[r2SCAN+U shifted to the HSE06 gap] monoclinic AmMnTeO6 [#15]: calculated offset of the absorption onset above the band gap = 0.02 eV, absorption threshold for vertical transitions at α = 10 μm⁻¹ = 2.61 eV, α at 589 nm (direct transitions only) = 0.00 per μm, η_max of an ideal 0.5 μm thick solar cell (direct transitions only) = 12.0 %
[r2SCAN meta-GGA] orthorhombic SnInLi2 [#59]: In 5s contribution to N(EF) in states per eV per In atom = 0.12, In 5p contribution to N(EF) in states per eV per In atom = 0.27, Sn 5s contribution to N(EF) in states per eV per Sn atom = 0.050, Sn 5p contribution to N(EF) in states per eV per Sn atom = 0.36
[rVV10] tetragonal CdIn2F4 [#139], +3.6% biaxial strain in the (001) plane, other dimensions held: lowest q = 0 optical phonon frequency ν_opt (minus sign if imaginary) = 40.88 1/cm
[r2SCAN meta-GGA] hexagonal CrLaGe3 [#194]: average Bader volume per La atom = 21.3 Å3, average Bader volume per Cr atom = 12.4 Å3, average Bader volume per Ge atom = 21.8 Å3